Simulation summary

tetragonal InGe2As (space group No. 122)
functional: r²SCAN+rVV10
unit cell volume (Z = 4): 411.5 Å³